First-principles data

PET-MAD, on a structure that it relaxed and DFT didn't run on Pd6InPo2 (P4mm), (001) surface finished: C adsorption energy from a machine-learned potential (structure relaxed with the same potential) = 2.99 eV, CO adsorption energy from relaxation with a machine-learned potential = -0.95 eV, adsorption energy difference E_ads(C) − E_ads(CO) from MLIP relaxations = 3.94 eV